Computed values

Within r2SCAN, K3Pa4O12 (Im-3m) is found to have a density of states at the Fermi energy including spin-orbit interaction of 0.20 per eV per atom. Fm-3m YSe(100) on R-3m Sr3V2O8(0001) was studied in r2SCAN+rVV10 (remark: this method failed a lab check: work of separation), where its ideal work of separation (W_sep) equals 0.69 J m-2. Within BLYP, Ag2CdSiTe4 (I-42m) (remark: doubtful: it includes the strain energy of another functional's geometry) is found to have a formation energy from the elements of -0.14 eV per atom. Within r2SCAN+rVV10, Ta4CTe8 (Pbam) is found to have a resistivity × MFP, worst axis of 245 ×10⁻¹⁶ Ω m².